According to r2SCAN+U, monoclinic VPO4·H2O (C2/c) has a net magnetization of 0.27 T.